First-principles data

Al2SbP (I-42d) | HSE06+D3 | formation energy: -0.40 eV atom⁻¹
Sc(SH)S (I4₁md, no. 109) | HSEsol | formation energy: -1.38 eV atom⁻¹
SrNiPtGe (P2/m, no. 10), 1:1 superlattice | PET-OMat-S (machine-learned potential) | formation energy: -0.57 eV atom⁻¹
CoPd3Au2Sn8 (Pm) | DFT (PBEsol) | formation energy: -0.35 eV atom⁻¹